According to r2SCAN, NaAcNbN3 (C2/c) has an enthalpy of formation of -1.15 eV per atom.

At the PBEsol level, rhombohedral Ba4N2FI (R-3m, No. 166) shows a computed energy gap of 0.92 eV.

At the r²SCAN with HSE06 band edges level, Sr_Ag in trigonal AgZnAlF6 (P-31c, No. 163) (in the growth that favours it most) (remark: further charges may be stable) shows a ΔH_f (E_F = E_VBM + E_g/2) of 1.08 eV.

At the HSE06 level, orthorhombic Au2Cu3AgIn2 (C222, No. 21) shows a computed energy gap of 0.00 eV.